crystal, symmetry, functional, result
TlBiP2Se6, P21/c, r²SCAN+rVV10, principal EFG component Vzz at the Tl site -4.45 ×10²¹ V/m²; η of the EFG at Tl 0.66; principal EFG component Vzz at the Bi site -5.61 ×10²¹ V/m²; η of the EFG at Bi 0.57; unsigned quadrupole coupling constant (QCC) of Bi 57.3 MHz; highest Bi NQR frequency 9.29 MHz
NiLu2GeO6, R-3, r²SCAN+U shifted to the HSE06 gap, n(0) 2.00; high-frequency dielectric constant ε∞ 4.01; refractive index at a wavelength of 589 nm 2.03; double refraction at long wavelengths 0.054; birefringence at a wavelength of 589 nm 0.056; reciprocal dispersive power 49